Computed values

crystal; space group; case; theory; change of the net moment by a vacancy [μB]
Ni3TeO6; R3, No. 146; neutral O vacancy defect (VO); r2SCAN; 0.00
Ta4Ni2N; Fd-3m, No. 227; neutral N vacancy defect (VN); r2SCAN; 0.00
WMoS4; Pm; neutral S vacancy; HSE06+D3; 0.00